Calculated properties

Q: What does HSE06 hybrid DFT give for Sc4As3S (Cmmm) (on the lattice of Sc4As3Se)?
A: The wavenumber of the lowest-lying optical phonon at the Brillouin zone centre (negative if imaginary) is 111.4 cm^-1.

Q: What does r2SCAN meta-GGA give for the (10-10) UPdSn surface (P6_3/mmc) (terminated by PdSn over 2 U)?
A: The scalar surface stress ½ Tr f (positive if tensile) is 2.1 N/m.

Q: What does r²SCAN + SOC give for Mg4GeSi (P4/mmm) (remark: The undoped crystal's own electrons and holes change the coefficient by 10 μV/K or more up to 10¹⁹ per cm³ at 600 K and up to 10²⁰ at 900 K, and the second set's often at heavier doping and lower temperature too. Those values hang on the gap, and on giving electrons and holes the same relaxation time. r2SCAN usually makes a gap too narrow. HSE06 gives these bands a gap of 0.39 eV)?
A: The intrinsic Seebeck coefficient along the a axis at 300 K is -23 μV/K, the intrinsic Seebeck coefficient along the a axis at 600 K is 11 μV/K, the intrinsic Seebeck coefficient along the a axis at 900 K is 7 μV/K, the thermopower S (undoped, c direction, 300 K) is -143 μV/K, the thermopower S (undoped, c direction, 600 K) is -31 μV/K and the thermopower S (undoped, c direction, 900 K) is -1 μV/K.

Q: What does r2SCAN meta-GGA give for Sr2Pd6SnAs (R-3m)?
A: The imaginary part of the dielectric constant due to interband transitions at 3 eV is 9.2 and the imaginary part of the dielectric constant due to interband transitions at 5 eV is 4.0.

Task: estimate the r2SCAN meta-GGA result for Ti2Pd6Cu (Fmmm).
Answer: average Bader volume per Ti atom 9.1 Å³, average Bader volume per Pd atom 17.1 Å³ and average Bader volume per Cu atom 11.8 Å³

Task: estimate the r2SCAN meta-GGA result for Y3In3Al2 (Cmcm).
Answer: density of states at the Fermi level 0.68 per eV per atom

Task: estimate the r²SCAN+rVV10 result for BaTi3Bi4 (Fmmm).
Answer: EFG Vzz (Ba) -3.48 ×10²¹ V/m², EFG asymmetry parameter η at the Ba site 0.56, Ba NQCC (absolute value) 19.8 MHz and Ba NQR frequency ν_NQR (highest line) 10.4 MHz

Q: What does r2SCAN meta-GGA give for KNaPtP2 (Cmcm)?
A: The electron effective mass me* along the c direction is 0.073 mₑ, the electron mass parallel to the b-axis is 0.57 mₑ and the electron effective mass along the a axis is 0.84 mₑ.

Q: What does BEEF-vdW give for chromium heminitride (P-31m)?
A: The spin magnetic moment of Cr is 1.35 Bohr magnetons.

Q: What does r²SCAN+rVV10 give for CsVAt3 (P63/mmc)?
A: The V NQCC (absolute value) is 0.211 MHz, the V NQR frequency ν_NQR (highest line) is 0.045 MHz, the EFG Vzz (At) is -43.0 ×10²¹ V/m² and the EFG asymmetry parameter η at the At site is 0.74.

Q: What does HSE06 hybrid DFT give for Li3Y2PuTe6 (C2/m)?
A: The calculated band-gap energy is 1.57 eV.

Task: estimate the HSE06 + SOC result for electrons in the conduction band of ordered Cd0.2Zn0.8Se (R3m).
Answer: thermopower S with 1e+18 carriers/cm³ at 900 K -381 μV/K, thermopower S with 1e+19 carriers/cm³ at 900 K -194 μV/K and thermopower S with 1e+20 carriers/cm³ at 900 K -62 μV/K

Q: What does r2SCAN meta-GGA give for TiTa4Fe5 (P4/mmm)?
A: The EFG Vzz (Ti) is -0.49 ×10²¹ V/m², the EFG asymmetry parameter η at the Ti site is 0.00, the Ti NQCC (absolute value) is 2.96 MHz and the Ti NQR frequency ν_NQR (highest line) is 0.633 MHz.

Q: What does r2SCAN meta-GGA give for Mg2ZnGa (P4/mmm)?
A: The calculated band-gap energy is 0.00 eV.

Task: estimate the r2SCAN meta-GGA result for Au8Sn (Immm).
Answer: EFG Vzz (Sn) -0.86 ×10²¹ V/m² and EFG asymmetry parameter η at the Sn site 0.55

Task: estimate the r²SCAN+U shifted to the HSE06 gap result for MgIn6WO12 (P-1).
Answer: calculated absorption threshold measured from the band-gap energy 1.61 eV, photon energy at which the direct absorption coefficient reaches 10 μm⁻¹ 3.46 eV, 589 nm absorption coefficient due to k-conserving transitions 1.2 per μm and ideal solar conversion efficiency of a 0.5 micron thick PV cell without phonon-assisted absorption 4.0 %

Task: estimate the r²SCAN+rVV10 result for NdYb3S6 (P21/m) (at 300 K).
Answer: upper cut-off frequency enclosing 50% of the integrated spectral thermal conductivity κ(ω) 43 cm^-1 and upper cut-off frequency enclosing 90% of the integrated spectral thermal conductivity κ(ω) 95 cm^-1

Q: What does DFT (PBEsol) give for Zn4SSe2Te (Pmm2)?
A: The unit cell dimension a is 4.018 Å, the b-axis length is 8.050 Å, the unit cell dimension c is 5.646 Å, the crystallographic density Dx is 5.266 g/cm^3, the avg. NN distance rNN is 2.407 Å and the d_min(Se–first shell) is 2.443 Å.

Task: estimate the r2SCAN meta-GGA result for the (0001) surface of Mo2CrB6P12 (P-62m) (no spin).
Answer: surface energy γ 1.96 J m-2

Task: estimate the PET-MAD-S 1.6 (machine-learned potential) result for In6P5N (C222).
Answer: incompressibility 73 GPa

Task: estimate the r2SCAN meta-GGA result for Al at infinite dilution in Ta4N5 (I4/m) (remark: it replaces Ta).
Answer: dissolution energy at saturation 0.97 eV and misfit volume ΔV -3.2 Å³ per solute atom

Task: estimate the r²SCAN+U result for Zn2FeWO6 (P1).
Answer: band gap pressure coefficient -31.2 meV/GPa, calculated band gap volume deformation potential 4.84 eV, calculated slope of the minimum direct gap vs. ln(V/V0) 4.82 eV, d ln M/d ln V 0.05 and bulk modulus of elasticity 155 GPa

Q: What does HSE06 hybrid DFT give for the (001) TiAl12 surface (Im-3) (7.6 Å slab)?
A: The calculated band-gap energy is 0.00 eV.

Task: estimate the Boltzmann equation in the hybrid HSE06+D3 result for BiScS3 (P2_1/m) (temperature: 300).
Answer: average lattice thermal conductivity at 300 K from the Boltzmann transport equation (HSE06) 5.25 W/(m K), lowest principal lattice thermal conductivity (LTC) at 300 K from an HSE06 phonon BTE calculation 1.82 W/(m K), ratio of largest to smallest principal lattice thermal conductivity at 300 K from the phonon Boltzmann equation at the HSE06 level 4.40, mean relative phonon linewidth at 300 K (BTE, HSE06) 1.62 % and coherence fraction κC/κL at 300 K (HSE06, BTE) 3.19 %

Task: estimate the SOGGA result for cubic double perovskite strontium aluminum niobate (remark: without LO-TO splitting).
Answer: highest-frequency Γ mode without LO–TO splitting 842 cm^-1

Task: estimate the r²SCAN+rVV10 result for melt-quenched amorphous Si0.81Al0.19O1.905 (remark: a learned potential made the glass; this method failed its lab check; its conductivities tend to be low).
Answer: kAF (T = 100 K) 0.457 W/(m K), kAF (T = 150 K) 0.642 W/(m K), kAF (T = 200 K) 0.772 W/(m K), kAF (T = 250 K) 0.868 W/(m K), kAF (T = 400 K) 1.04 W/(m K) and kAF (T = 500 K) 1.10 W/(m K)

Q: What does r²SCAN+rVV10 give for Sr4Sn2Bi5 (P2/m)?
A: The C11 is 65.5 GPa, the C12 is 22.2 GPa, the C13 is 38.0 GPa, the C22 is 52.2 GPa, the C23 is 23.8 GPa and the C33 is 70.5 GPa.

Task: estimate the r2SCAN meta-GGA result for NbMo (Imma).
Answer: formation energy per atom -0.13 eV atom⁻¹

Q: What does r²SCAN with HSE06 band edges give for Cl on O's site in BaWO4 (P21/c) (site 4e at 0.14 0.75 0.71, in the growth that favours it most) (remark: further charges may be stable)?
A: The defect formation energy ΔHD,q (q = 0, EF = EV) is 1.83 eV.

Q: What does HSE06 hybrid DFT give for NaCa2ScTe4 (P2/m)?
A: The calculated band-gap energy is 1.20 eV.

Q: What does r²SCAN with HSE06 band edges give for vanadium at the lead position in lead potassium sulfate (R-3m) (remark: further charges may be stable)?
A: The zero-phonon line energy E_ZPL for capture of an electron by the defect with charge +1 is 3.37 eV, the relaxation energy E_rel (electron capture, initial charge +1) is 1.54 eV, the mean phonon energy of the q → q − 1 electron-capture transition with q = +1 is 82 meV, the lower-bound estimate of the Huang–Rhys parameter S for electron trapping in charge state +1 is 18.9 and the luminescence peak if a centre of charge +1 captures an electron radiatively is 1.83 eV.

Q: What does r2SCAN meta-GGA give for Ag2Ni2AsP (P4mm)?
A: The ρλ figure of merit for c-axis transport is 11.82 10⁻¹⁶ Ω m².